Computed values

Ti<sub>3</sub>O<sub>5</sub>(OH)<sub>2</sub> (C2/m, No. 12), electron transport | r2SCAN + SOC | thermoelectric power at 600 K and a carrier density of 1e+18 cm⁻³ -742 μV K⁻¹ | thermoelectric power at 600 K and a carrier density of 1e+19 cm⁻³ -544 μV K⁻¹ | thermoelectric power at 600 K and a carrier density of 1e+20 cm⁻³ -345 μV K⁻¹ | thermoelectric power at 600 K and a carrier density of 1e+21 cm⁻³ -146 μV K⁻¹